Q: What does r2SCAN give for the Pt_Ni defect in RuNi (R-3m) (-0.8% biaxial strain in the (0001) plane (cubic {111}), 25% Pt substitution)?
A: The N(E) within ~0.4 eV of E_F is 1.275 states/eV per atom.